Simulation summary

zinc-blende SrO (F-43m) by MACE-MPA-0 (machine-learned potential) → unit cell volume 181.7 Å³, number of atoms in the cell 8
Pb2Ti4O9Cl2 (No. 12) by r2SCAN → unit cell volume (Z = 2) 509.3 Å³
NiAuSi4 (No. 123) by PBEsol → unit cell volume (6 atoms) 92.03 Å³
PtFe2 (Fm-3m) by HSE06 → unit cell volume 207.0 Å³, number of atoms in the cell 12
NaBiO2 (No. 15) by r2SCAN → unit cell volume 247.4 Å³, number of formula units Z 4
K4TlBr5 (Immm) by r2SCAN+rVV10 → unit cell volume 703.8 Å³, number of atoms in the cell 20
TaCr2MnO8 (No. 8) by SevenNet-l3i5 (machine-learned potential) → unit cell volume (Z = 2) 297.5 Å³
AuBiTe2 (No. 156) by LDA → unit cell volume 139.0 Å³, number of formula units Z 1, volume per atom 34.76 Å³
TiTa8AlC6 (P-6m2) by MACE-MPA-0 (machine-learned potential) → unit cell volume 205.7 Å³, number of formula units Z 1
Cs2Cu2TiGeO6 (P21/m) by r2SCAN → unit cell volume 436.8 Å³, number of atoms in the cell 24
Bh CoPt (No. 187) by MEAM (force field) → unit cell volume (Z = 1) 27.26 Å³
MgGa2GeO6 (P21/c) by r2SCAN → unit cell volume (Z = 8) 885.6 Å³
MnFe4 (I4/mmm) by MEAM (force field) (remark: doubtful: it relaxed to a cell whose proportions differ from the given one's by over 8%) → unit cell volume 119.0 Å³, number of formula units Z 2, volume per atom 11.90 Å³
Cd4SeTe3 (No. 156) by Stillinger-Weber (force field) → unit cell volume (8 atoms) 258.7 Å³, volume per atom 32.33 Å³
InGaAlSb3 (No. 9) by PET-MAD-S 1.6 (machine-learned potential) → unit cell volume (24 atoms) 744.4 Å³, volume per atom 31.02 Å³
Mn2IrP2 (P42/nmc) by r2SCAN → unit cell volume (10 atoms) 148.6 Å³, volume per atom 14.86 Å³
ScMn2Co9 (No. 166) by r2SCAN → unit cell volume (hexagonal axes, 36 atoms) 451.8 Å³, volume per atom 12.55 Å³
Co2AlGa2 (P-3m1) by LDA → unit cell volume 64.15 Å³, number of formula units Z 1, volume per atom 12.83 Å³
Er2NiSb2 (No. 129) by r2SCAN → unit cell volume (Z = 2) 238.3 Å³
C15 HfNi2 (No. 227) by r2SCAN → unit cell volume (Z = 8) 322.3 Å³, volume per atom 13.43 Å³
ζ′-Au5Sn by PET-OMAD-S (machine-learned potential) → unit cell volume (hexagonal axes) 320.5 Å³, number of atoms in the cell 18
Sr4BiS2 (No. 63) by r2SCAN+rVV10 → unit cell volume 920.1 Å³, number of formula units Z 4
D022 NbAl3 (No. 139) by MS2 → unit cell volume (8 atoms) 126.2 Å³, volume per atom 15.78 Å³
cubic BaPbO3 (No. 221) by MACE-MPA-0 (machine-learned potential) → unit cell volume 82.39 Å³, number of formula units Z 1, volume per atom 16.48 Å³